Crystal & Space group & Case & Method & Remark & Defect formation energy at mid-gap [eV] \\
\hline
BaBiBS$_{4}$ & C2/m & V$_{\mathrm{S}}$ center, Wyckoff 4i, x = 0.34, y = 0, z = 0.95, growth conditions giving the defect its lowest formation energy & r²SCAN with HSE06 band edges & - & 0.75 \\
Cu$_{2}$InAlSe$_{4}$ & I$\bar{4}$2m & Mg$_{\mathrm{Al}}$ center, at the chemical potential limit most favorable to the defect & r²SCAN with HSE06 band edges & - & 0.31 \\
alpha-TeO2 & P41212 & N on O's site, in the growth that favours it most & r²SCAN with HSE06 band edges & - & 3.00 \\
SnSiSe$_{3}$ & P2$_{1}$/c & Si$_{\mathrm{i}}$ center, at the chemical potential limit most favorable to the defect & r²SCAN+rVV10 with HSE06 band edges & further charges may be stable & 1.89 \\
AlPS$_{4}$ & P$\bar{4}$2c & As$_{\mathrm{S}}$ center, at the chemical potential limit most favorable to the defect & r²SCAN+rVV10 with HSE06 band edges & - & 1.90 \\
Sr$_{3}$MgPtO$_{6}$ & R$\bar{3}$c & Li$_{\mathrm{Sr}}$ center, at the chemical potential limit most favorable to the defect & r²SCAN with HSE06 band edges & further charges may be stable & 0.28 \\
NbSbO$_{4}$ & Pna2$_{1}$ & N$_{\mathrm{O}}$ center, at (0.15, 0.83, 0.84) on Wyckoff site 4a, growth optimized to form this defect & r²SCAN with HSE06 band edges & further charges may be stable & 2.15 \\
Ra$_{2}$In$_{2}$O$_{5}$ & Ima2 & N$_{\mathrm{O}}$ center, Wyckoff site 4b, x = 0.25, y = 0.65, z = 0.34, growth conditions minimizing the defect formation energy & r²SCAN with HSE06 band edges & - & 2.63 \\
Sb$_{2}$S$_{3}$ & C2/m & Sn$_{\mathrm{Sb}}$ center, Wyckoff 4i, x = 0.13, y = 0, z = 0.49, growth conditions giving the defect its lowest formation energy & r²SCAN+rVV10 with HSE06 band edges & - & 0.74 \\
Sr(NO$_{3}$)$_{2}$ & Pa$\bar{3}$ & V$_{\mathrm{Sr}}$ center, atomic chemical potentials pinned by the products of host decomposition & r²SCAN with HSE06 band edges & - & 4.61 \\
HfS2 & R-3m & F on S's site, in the growth that favours it most & r²SCAN+rVV10 with HSE06 band edges & - & 0.10 \\
monoclinic Sr$_{2}$ScSbO$_{6}$ & - & Si$_{\mathrm{Sb}}$ center, at the chemical potential limit most favorable to the defect & r²SCAN with HSE06 band edges & further charges may be stable & 1.11 \\
wolframite-type MgWO$_{4}$ & P2/c & C$_{\mathrm{O}}$ center, 4g (0.28, 0.39, 0.06), in the defect's most favourable growth limit & r²SCAN with HSE06 band edges & further charges may be stable & 3.75 \\
Fe$_{2}$TiSi & Fm$\bar{3}$m & Ge$_{\mathrm{Si}}$ center, at the chemical potential limit most favorable to the defect & r²SCAN with HSE06 band edges & - & 0.39 \\
Ge$_{2}$SiO$_{6}$ & C2/c & H$_{\mathrm{i}}$ center, at the chemical potential limit most favorable to the defect & r²SCAN with HSE06 band edges & - & 0.66 \\
half-Heusler HfCoSb & - & H$_{\mathrm{i}}$ center, at the chemical potential limit most favorable to the defect & r²SCAN with HSE06 band edges & - & 1.33 \\
Cu2Al2Te3Se & C2 & interstitial H, in the growth that favours it most & r²SCAN+rVV10 with HSE06 band edges & - & 1.45 \\
TiSn$_{7}$O$_{16}$ & Immm & N$_{\mathrm{O}}$ center, 8l Wyckoff site, x = 0, y = 0.19, z = 0.12, chemical potential limit most favouring the defect & r²SCAN with HSE06 band edges & further charges may be stable & 2.83 \\
HgCd$_{2}$Se$_{3}$ & Cc & V$_{\mathrm{Se}}$ center, at (0.37, 0.42, 0.12) on Wyckoff site 4a, growth optimized to form this defect & r²SCAN+rVV10 with HSE06 band edges & further charges may be stable & 1.17 \\
MgCd$_{2}$Te$_{3}$ & Cc & N$_{\mathrm{Te}}$ center, at (0.38, 0.42, 0.13) on Wyckoff site 4a, growth optimized to form this defect & r²SCAN+rVV10 with HSE06 band edges & - & 2.13 \\
alpha-As$_{2}$Te$_{3}$ & C2/m & O$_{\mathrm{Te}}$ center, Wyckoff 4i, x = 0.28, y = 0, z = 0.34, growth conditions giving the defect its lowest formation energy & r²SCAN+rVV10 with HSE06 band edges & further charges may be stable & 1.00 \\
β-ZnP2 & P21/c & As on P's site, site 4e at 0.38 0.57 0.72, in the growth that favours it most & r²SCAN with HSE06 band edges & - & 0.07 \\
Hf$_{2}$N$_{2}$S & Immm & P$_{\mathrm{S}}$ center, at the chemical potential limit most favorable to the defect & r²SCAN with HSE06 band edges & - & 0.31 \\
matlockite-type BiOCl & - & V$_{\mathrm{Bi}}$ center, at the chemical potential limit most favorable to the defect & r²SCAN+rVV10 with HSE06 band edges & further charges may be stable & 2.53 \\